DFT results

With DFT (r2SCAN), we obtain for the (101) surface of tetragonal Ni₂P₂Zr (space group #139) (Zr-terminated, with Ni beneath) a workfunction of 3.57 eV.
Calculations on the (100) surface of L1₂-ordered AgPt₃ (terminated by 2 Pt, with PtAg beneath) with DFT (r2SCAN) yield a workfunction of 5.73 eV.